Hf4ZnPN2 (space group P-6m2) by DFT-r2SCAN -> energy above hull 124 meV/atom, cohesive energy 6.28 eV/atom, states at Fermi level 0.22 per eV per atom, unenhanced Sommerfeld coefficient 4.08 mJ/(mol K²), density 11.56 g/cm³, formation energy with spin-orbit coupling -1.291 eV/atom